Calculations on Al2CuTi in P4/mmm with r²SCAN yield a plasma frequency ωp of 4.72 eV, a root mean square (RMS) electron velocity on the Fermi surface of 4.88 ×10⁵ m/s, a product of electrical resistivity ρ and carrier mean free path λ of 11.8 ×10⁻¹⁶ Ω m², a smallest intraband plasma frequency of 3.77 eV, a Drude plasma energy (maximum over directions) of 5.12 eV and an electrical resistivity times electron mean free path (ρ·λ) for transport along the best axis of 10.3 ×10⁻¹⁶ Ω m².